DFT results

At the PBEsol+DMFT level, AlV3C2N2 [P-6m2] shows a largest long-lived d-shell local moment in the paramagnetic state of 0.316 Bohr magnetons, a largest instantaneous d-shell magnetic moment of 1.764 Bohr magnetons and a ratio of the quasiparticle effective mass to the band mass of 1.350. According to PBEsol+DMFT, intermetallic Co₆Zn₃Sn₂Pb [Immm, #71] has a largest long-lived d-shell local moment in the paramagnetic state of 0.302 Bohr magnetons, a largest instantaneous d-shell magnetic moment of 1.366 Bohr magnetons and a ratio of the quasiparticle effective mass to the band mass of 1.680. According to PBEsol+DMFT, a Pt substitutional on Mn in intermetallic MnGa₄ [Im3̄m, #229] (1 in 8) has a largest long-lived d-shell local moment in the paramagnetic state of 0.882 Bohr magnetons and a largest instantaneous d-shell magnetic moment of 2.060 Bohr magnetons. According to PBEsol+DMFT, the (112̄0) surface plane of intermetallic Ca₂RhAl [R3m, #160] (4.2 Å film) has a largest long-lived d-shell local moment in the paramagnetic state of 0.012 Bohr magnetons, a largest instantaneous d-shell magnetic moment of 0.919 Bohr magnetons and a ratio of the quasiparticle effective mass to the band mass of 1.006. At the PBEsol+DMFT level, titanium oxide (Ti₃O) [R3̄c, #167] (on the lattice of Zr3O) shows a largest long-lived d-shell local moment in the paramagnetic state of 0.247 Bohr magnetons, a largest instantaneous d-shell magnetic moment of 1.681 Bohr magnetons and a ratio of the quasiparticle effective mass to the band mass of 1.415. According to PBEsol+DMFT, intermetallic Nb₃W₄Mo [P4/mmm, #123] (-3% uniaxial strain along [110]) has a largest long-lived d-shell local moment in the paramagnetic state of 0.049 Bohr magnetons, a largest instantaneous d-shell magnetic moment of 1.718 Bohr magnetons and a ratio of the quasiparticle effective mass to the band mass of 1.034. At the PBEsol+DMFT level, intermetallic Co₄AgRuAl₄ [P2/m, #10] shows a largest long-lived d-shell local moment in the paramagnetic state of 0.707 Bohr magnetons, a largest instantaneous d-shell magnetic moment of 1.547 Bohr magnetons and a ratio of the quasiparticle effective mass to the band mass of 2.037. At the PBEsol+DMFT level, V2RhSi2 [P4/mbm] shows a largest long-lived d-shell local moment in the paramagnetic state of 0.395 Bohr magnetons, a largest instantaneous d-shell magnetic moment of 1.939 Bohr magnetons and a ratio of the quasiparticle effective mass to the band mass of 1.418. According to PBEsol+DMFT, Co3Ni [P63/mmc] (-0.8% uniaxial strain along [1-100]) has a largest long-lived d-shell local moment in the paramagnetic state of 0.842 Bohr magnetons, a largest instantaneous d-shell magnetic moment of 1.621 Bohr magnetons and a ratio of the quasiparticle effective mass to the band mass of 2.316. According to PBEsol+DMFT, CuSrBaO₂Se [I4/mmm, #139] has a largest long-lived d-shell local moment in the paramagnetic state of 0.018 Bohr magnetons, a largest instantaneous d-shell magnetic moment of 0.337 Bohr magnetons and a ratio of the quasiparticle effective mass to the band mass of 1.002. According to PBEsol+DMFT, the (001) surface plane of intermetallic Pt₂Ni [I4/mmm, #139] (22.0 Å film) has a largest long-lived d-shell local moment in the paramagnetic state of 0.407 Bohr magnetons, a largest instantaneous d-shell magnetic moment of 1.084 Bohr magnetons and a ratio of the quasiparticle effective mass to the band mass of 1.456. According to PBEsol+DMFT, intermetallic Mn₅Al₈ [R3m, #160] has a largest long-lived d-shell local moment in the paramagnetic state of 0.761 Bohr magnetons and a largest instantaneous d-shell magnetic moment of 2.105 Bohr magnetons. At the PBEsol+DMFT level, TaNbMn2Ni4 [P4/mmm] (1 + 1 superlattice) shows a largest long-lived d-shell local moment in the paramagnetic state of 2.158 Bohr magnetons and a largest instantaneous d-shell magnetic moment of 2.767 Bohr magnetons. At the PBEsol+DMFT level, MnK₂Cl₄Br₂ [I4/mmm, #139] (+2.4% uniaxial strain along [001]) shows a largest long-lived d-shell local moment in the paramagnetic state of 3.260 Bohr magnetons and a largest instantaneous d-shell magnetic moment of 3.471 Bohr magnetons. According to PBEsol+DMFT, TiOF [P4₁2₁2, #92] has a largest long-lived d-shell local moment in the paramagnetic state of 0.924 Bohr magnetons, a largest instantaneous d-shell magnetic moment of 1.311 Bohr magnetons and a ratio of the quasiparticle effective mass to the band mass of 4.972. At the PBEsol+DMFT level, intermetallic Sr₂RhZn [Amm2, #38] shows a largest long-lived d-shell local moment in the paramagnetic state of 0.020 Bohr magnetons, a largest instantaneous d-shell magnetic moment of 0.916 Bohr magnetons and a ratio of the quasiparticle effective mass to the band mass of 1.031. According to PBEsol+DMFT, niobium chromium carbide (Nb₃CrC₄) [Pm3̄m, #221] has a largest long-lived d-shell local moment in the paramagnetic state of 1.545 Bohr magnetons, a largest instantaneous d-shell magnetic moment of 2.382 Bohr magnetons and a ratio of the quasiparticle effective mass to the band mass of 2.539. According to PBEsol+DMFT, intermetallic TiRuNiAl [F4̄3m, #216] (on the lattice of TiFeNiAl) has a largest long-lived d-shell local moment in the paramagnetic state of 0.111 Bohr magnetons, a largest instantaneous d-shell magnetic moment of 1.555 Bohr magnetons and a ratio of the quasiparticle effective mass to the band mass of 1.228. At the PBEsol+DMFT level, a Li substitutional on Ni in wolframite-type MoNiO₄ (12.5% Li) (remark: not the ground state) shows a largest long-lived d-shell local moment in the paramagnetic state of 1.751 Bohr magnetons and a largest instantaneous d-shell magnetic moment of 1.837 Bohr magnetons. At the PBEsol+DMFT level, intermetallic Ni₂GaAl [P4/mmm, #123] shows a largest long-lived d-shell local moment in the paramagnetic state of 0.045 Bohr magnetons, a largest instantaneous d-shell magnetic moment of 0.941 Bohr magnetons and a ratio of the quasiparticle effective mass to the band mass of 1.177. According to PBEsol+DMFT, titanium gallium oxide (TiGaO₃) [R3c, #161] has a largest long-lived d-shell local moment in the paramagnetic state of 0.958 Bohr magnetons and a largest instantaneous d-shell magnetic moment of 1.313 Bohr magnetons. At the PBEsol+DMFT level, C40 TiSi₂ [P6₂22, #180] (at 3 GPa) shows a largest long-lived d-shell local moment in the paramagnetic state of 0.113 Bohr magnetons, a largest instantaneous d-shell magnetic moment of 1.637 Bohr magnetons and a ratio of the quasiparticle effective mass to the band mass of 1.093. At the PBEsol+DMFT level, α-Fe2O3 [R-3c] shows a largest long-lived d-shell local moment in the paramagnetic state of 4.714 Bohr magnetons and a largest instantaneous d-shell magnetic moment of 4.740 Bohr magnetons. At the PBEsol+DMFT level, 1T-VTe2 [P-3m1] shows a largest long-lived d-shell local moment in the paramagnetic state of 0.953 Bohr magnetons, a largest instantaneous d-shell magnetic moment of 2.121 Bohr magnetons and a ratio of the quasiparticle effective mass to the band mass of 1.917. According to PBEsol+DMFT, niobium titanium molybdenum sulfide (NbTiMoS₆) [P3m1, #156] has a largest long-lived d-shell local moment in the paramagnetic state of 0.220 Bohr magnetons, a largest instantaneous d-shell magnetic moment of 1.744 Bohr magnetons and a ratio of the quasiparticle effective mass to the band mass of 1.137. According to PBEsol+DMFT, WC-type RuB has a largest long-lived d-shell local moment in the paramagnetic state of 0.052 Bohr magnetons, a largest instantaneous d-shell magnetic moment of 1.506 Bohr magnetons and a ratio of the quasiparticle effective mass to the band mass of 1.127. At the PBEsol+DMFT level, calcium cobalt sodium nitride (Ca₂CoNaN) [P4/mmm, #123] shows a largest long-lived d-shell local moment in the paramagnetic state of 0.284 Bohr magnetons, a largest instantaneous d-shell magnetic moment of 1.410 Bohr magnetons and a ratio of the quasiparticle effective mass to the band mass of 1.310. At the PBEsol+DMFT level, the (100) surface plane of intermetallic MoPtNi₂ [I4̄m2, #119] (7.3 Å film) shows a largest long-lived d-shell local moment in the paramagnetic state of 0.430 Bohr magnetons, a largest instantaneous d-shell magnetic moment of 1.914 Bohr magnetons and a ratio of the quasiparticle effective mass to the band mass of 1.366. According to PBEsol+DMFT, intermetallic NiRhPdGa [F4̄3m, #216] (+2% biaxial strain in the (001) plane) has a largest long-lived d-shell local moment in the paramagnetic state of 0.723 Bohr magnetons and a largest instantaneous d-shell magnetic moment of 1.167 Bohr magnetons. According to PBEsol+DMFT, lanthanum nickel oxide (La₄Ni₃O₈) [I4/mmm, #139] has a largest long-lived d-shell local moment in the paramagnetic state of 0.495 Bohr magnetons and a largest instantaneous d-shell magnetic moment of 1.063 Bohr magnetons. At the PBEsol+DMFT level, calcium copper fluoride (Ca₂CuF₈) [C2/m, #12] shows a largest long-lived d-shell local moment in the paramagnetic state of 0.853 Bohr magnetons and a largest instantaneous d-shell magnetic moment of 1.275 Bohr magnetons. According to PBEsol+DMFT, zirconium palladium germanide (ZrPdGe) [Pnma, #62] has a largest long-lived d-shell local moment in the paramagnetic state of 0.017 Bohr magnetons, a largest instantaneous d-shell magnetic moment of 0.784 Bohr magnetons and a ratio of the quasiparticle effective mass to the band mass of 1.009.